Computed values

Ac2 Ba1 Te5 Zn1 (I4/mcm, tetragonal) by r2SCAN => unit cell volume 1279 Å³, number of formula units Z 4, volume per atom 35.53 Å³
H4 Mg2 Ru1 (Cmcm, orthorhombic) by r2SCAN => unit cell volume (Z = 4) 279.2 Å³
C2 V2 Zr1 (R-3m, rhombohedral) by PBEsol => volume of the conventional unit cell (hexagonal axes) 173.3 Å³, number of atoms in the cell 15, volume per atom 11.55 Å³
Mo1 Zr1 (Pm-3m, cubic) by r2SCAN => cell volume 37.08 Å³, number of formula units Z 1
Nb1 O5 W1 (Amm2, orthorhombic) by SevenNet-0 (machine-learned potential) => unit cell volume (14 atoms) 199.9 Å³
Mg1 Se4 Si1 Tl2 (I-42m, tetragonal) by PET-OMAD-S (machine-learned potential) => conventional cell volume 410.2 Å³, number of atoms in the cell 16
C1 Ge2 Si7 (Cm, monoclinic) by r2SCAN => cell volume (20 atoms) 375.2 Å³, volume per atom 18.76 Å³
Cd2 Se1 Te2 Zn1 (Imm2, orthorhombic) by PET-OMAD-S (machine-learned potential) => cell volume 359.8 Å³, number of atoms in the cell 12, volume per atom 29.99 Å³
Ag1 In5 S4 Se4 (P-42m, tetragonal) by HSE06 => unit cell volume 391.3 Å³, number of formula units Z 1
Al1 Pt4 Sc3 (P63/mmc, hexagonal) by PBE => cell volume (16 atoms) 309.6 Å³, volume per atom 19.35 Å³
Bi4 Mn1 O18 Si5 (Pm, monoclinic) by HSE06 => unit-cell volume 395.1 Å³, number of atoms in the cell 28
Cl6 Rb2 Re1 (Fm-3m, cubic) by SCAN => cell volume (36 atoms) 976.5 Å³
vanadium digermanide (I4/mmm, tetragonal) by SCAN+rVV10 => cell volume V 84.90 Å³, number of formula units Z 2
Nb2 S1 Se1 Ti2 (Imma, orthorhombic) by rVV10 => volume of the conventional unit cell (24 atoms) 444.1 Å³
ordered Ta0.5Nb0.5N (Imm2, orthorhombic) by PET-MAD-S 1.6 (machine-learned potential) => conventional cell volume 86.54 Å³, number of atoms in the cell 8, volume per atom 10.82 Å³
Lu3Ga2Al3O12 garnet by r2SCANh => volume of the conventional unit cell (Z = 8) 1726 Å³